Au6 Nd1 Si2 (P4/mmm) was studied in r²SCAN, where its volume equals 18 Å^3/atom.